First-principles data

Formula, Symmetry, System, Method, Remark, Result, observed
Na6PbO5, "I4mm, no. 107", -, r²SCAN, -, vib. entropy (50 K) 18 J/(mol K); vib. entropy (100 K) 76 J/(mol K); vib. entropy (200 K) 199 J/(mol K); vib. entropy (298 K) 296 J/(mol K); vib. entropy (600 K) 490 J/(mol K); vib. entropy (1000 K) 638 J/(mol K), -
AgSb2Te3, "Immm, no. 71", -, r²SCAN+rVV10, -, E_above_hull 61 meV per atom; crystal binding energy relative to isolated atoms 2.76 eV atom⁻¹; density of states at the Fermi energy 0.41 per eV per atom; Sommerfeld constant without mass enhancement 5.82 mJ/(mol K²); density 7.05 g cm⁻³; ΔEf with SOC -0.044 eV atom⁻¹, -
NaCoVSe3, P21/m, -, r²SCAN, -, E_above_hull 24 meV per atom; crystal binding energy relative to isolated atoms 3.85 eV atom⁻¹; density of states at the Fermi energy 0.27 per eV per atom; Sommerfeld constant without mass enhancement 3.84 mJ/(mol K²); density 5.02 g cm⁻³, -
Ba2MgIn3Sn4, P-4m2, -, r²SCAN, -, E_above_hull 33 meV per atom; crystal binding energy relative to isolated atoms 3.06 eV atom⁻¹; density of states at the Fermi energy 0.28 per eV per atom; Sommerfeld constant without mass enhancement 6.6 mJ/(mol K²); density 5.95 g cm⁻³; ΔEf with SOC -0.463 eV atom⁻¹, -
Ba4NiBiO8, Cmmm, +3% uniaxial strain along [001], PBEsol+DMFT, -, electronic specific-heat coefficient γ 14.98 mJ/(mol K²), -
PdTi2Te4, "C2/m, no. 12", -, PBEsol+DMFT, -, electronic specific-heat coefficient γ 15.708 mJ/(mol K²), -
Zr3Fe2Pd2As4, "Pm, no. 6", -, r²SCAN, -, E_above_hull 59 meV per atom; crystal binding energy relative to isolated atoms 4.97 eV atom⁻¹; density of states at the Fermi energy 0.17 per eV per atom; Sommerfeld constant without mass enhancement 4.5 mJ/(mol K²); density 7.70 g cm⁻³, -
zirconium disulfide (ZrS2), "Fd-3m, no. 227", -, GGA-PBEsol, -, lowest zone-center optical phonon frequency (negative if imaginary) 59.91 cm⁻¹; mean linear expansion coefficient α at 300 K 10.44 ppm/K; Grüneisen parameter at 300 K 0.787; isobaric heat capacity at 300 K 68.28 J/(mol K); absolute entropy at 298.15 K 85.77 J/(mol K), "ZrS2 (P-3m1): linear thermal expansion coefficient 11.7 10⁻⁶/K (300 to 1273 K), heat capacity 68.8 J/(mol K) (298 K), standard entropy 18.7 cal/(mol K) (298 K)"
Ag4Zn3Al2, "P-1, no. 2", -, r²SCAN, -, E_above_hull 12 meV per atom; crystal binding energy relative to isolated atoms 2.60 eV atom⁻¹; density of states at the Fermi energy 0.21 per eV per atom; Sommerfeld constant without mass enhancement 4.41 mJ/(mol K²); density 8.02 g cm⁻³, -
Ni2Cu8Zn, C2/m, -, r²SCAN, -, E_above_hull 24 meV per atom; crystal binding energy relative to isolated atoms 3.83 eV atom⁻¹; density of states at the Fermi energy 0.39 per eV per atom; Sommerfeld constant without mass enhancement 10.1 mJ/(mol K²); density 9.19 g cm⁻³, -
HfO2-SiO2-La2O3-TiO2 glass (molar ratio 55.9:30.1:7.5:6.5), -, -, r²SCAN+rVV10, a learned potential made the glass, phonon contribution to the entropy at 300 K 2.27 k_B per atom; vibrational zero-point energy 76.6 meV per atom, -
Ru6CoCu, "Pm-3, no. 200", -, PBEsol+DMFT, -, electronic specific-heat coefficient γ 50.944 mJ/(mol K²), -
Ba4Ag, "Pm-3m, no. 221", -, r²SCAN, -, E_above_hull 37 meV per atom; crystal binding energy relative to isolated atoms 2.27 eV atom⁻¹; density of states at the Fermi energy 0.71 per eV per atom; Sommerfeld constant without mass enhancement 8.35 mJ/(mol K²); density 3.69 g cm⁻³, -
Ru2IrCo3Ni2, "Pmmm, no. 47", ε_biax = -1.5% in the (001) plane, PBEsol+DMFT, -, electronic specific-heat coefficient γ 77.392 mJ/(mol K²), -
MgV4Co5, "P4/mmm, no. 123", -, PBEsol+DMFT, -, electronic specific-heat coefficient γ 106.1 mJ/(mol K²), -
Ca2Mg5Zn2Al, "P4/mbm, no. 127", -, r²SCAN, -, E_above_hull 84 meV per atom; crystal binding energy relative to isolated atoms 2.02 eV atom⁻¹; density of states at the Fermi energy 0.47 per eV per atom; Sommerfeld constant without mass enhancement 11.1 mJ/(mol K²); density 2.59 g cm⁻³, -
CoPdAs6(1 1 0) slab, "C2/m, no. 12", t_film = 8.9 Å, PBEsol+DMFT, -, electronic specific-heat coefficient γ 5.272 mJ/(mol K²), -
ScInO3, "R-3, no. 148", -, r²SCAN, -, CV at 50 K 11.0 J/(mol K); CV at 100 K 35.5 J/(mol K); CV at 200 K 77.0 J/(mol K); CV at 298 K 97.5 J/(mol K); CV at 600 K 116.5 J/(mol K); CV at 1000 K 121.5 J/(mol K), -
Au3In with 3 of 6 In atoms replaced by Sn, -, -, r²SCAN, -, relative volume of formation -5.99 %; ΔfH -0.0866 eV/atom; E(compound) − E(competing phases) 0.0330 eV/atom, -
zinc hypophosphite (Zn(H2PO2)2), "Pmma, no. 51", -, r²SCAN+rVV10, -, vib. entropy (50 K) 16 J/(mol K); vib. entropy (100 K) 53 J/(mol K); vib. entropy (200 K) 120 J/(mol K); vib. entropy (298 K) 172 J/(mol K); vib. entropy (600 K) 294 J/(mol K); vib. entropy (1000 K) 406 J/(mol K), -
MgMn3Pt12, "P4/mmm, no. 123", -, r²SCAN, -, E_above_hull 0.0 meV per atom; crystal binding energy relative to isolated atoms 5.52 eV atom⁻¹; density of states at the Fermi energy 0.75 per eV per atom; Sommerfeld constant without mass enhancement 28.3 mJ/(mol K²); density 17.52 g cm⁻³; ΔEf with SOC -0.519 eV atom⁻¹, -
NiAuPd3Ga, P-6m2, -, PBEsol+DMFT, -, electronic specific-heat coefficient γ 8.568 mJ/(mol K²), -
Al2NiSi, "P6_3/mmc, no. 194", -, PBEsol+DMFT, -, electronic specific-heat coefficient γ 4.292 mJ/(mol K²), -
Fe2Ir3Zn, "P4/mmm, no. 123", -, PBEsol+DMFT, -, electronic specific-heat coefficient γ 41.226 mJ/(mol K²), -
Mg6Ni7Al16, "Fm-3m, no. 225", -, r²SCAN, -, E_above_hull 0.0 meV per atom; crystal binding energy relative to isolated atoms 3.86 eV atom⁻¹; density of states at the Fermi energy 0.29 per eV per atom; Sommerfeld constant without mass enhancement 19.7 mJ/(mol K²); density 3.84 g cm⁻³, -
Co7O2(AsO6)(AsO4), "Imma, no. 74", -, r²SCAN+U, -, vib. entropy (50 K) 17 J/(mol K); vib. entropy (100 K) 84 J/(mol K); vib. entropy (200 K) 246 J/(mol K); vib. entropy (298 K) 388 J/(mol K); vib. entropy (600 K) 704 J/(mol K); vib. entropy (1000 K) 958 J/(mol K), -
SrVGe3, "P6_3/mmc, no. 194", -, r²SCAN, -, E_above_hull 70 meV per atom; crystal binding energy relative to isolated atoms 4.03 eV atom⁻¹; density of states at the Fermi energy 0.38 per eV per atom; Sommerfeld constant without mass enhancement 4.40 mJ/(mol K²); density 6.00 g cm⁻³, -
iron dititanate (FeTi2O5), "C2/c, no. 15", -, r²SCAN+U, -, vib. entropy (50 K) 5.6 J/(mol K); vib. entropy (100 K) 27.2 J/(mol K); vib. entropy (200 K) 85.6 J/(mol K); vib. entropy (298 K) 140.0 J/(mol K); vib. entropy (600 K) 259.2 J/(mol K); vib. entropy (1000 K) 356.0 J/(mol K), -
VW3N4(1 0 0) slab, "Imm2, no. 44", t_film = 5.7 Å, PBEsol+DMFT, -, electronic specific-heat coefficient γ 21.216 mJ/(mol K²), -
Ti2CSi, P63/mmc, -, PBEsol+DMFT, -, electronic specific-heat coefficient γ 4.500 mJ/(mol K²), -
NbTiCo10, "P312, no. 149", under 1.5 GPa, PBEsol+DMFT, -, electronic specific-heat coefficient γ 94.93 mJ/(mol K²), -
CoRh3Pt12, "P4/mmm, no. 123", -, r²SCAN, -, E_above_hull 12 meV per atom; crystal binding energy relative to isolated atoms 5.62 eV atom⁻¹; density of states at the Fermi energy 1.24 per eV per atom; Sommerfeld constant without mass enhancement 46.6 mJ/(mol K²); density 18.95 g cm⁻³; ΔEf with SOC -0.045 eV atom⁻¹, -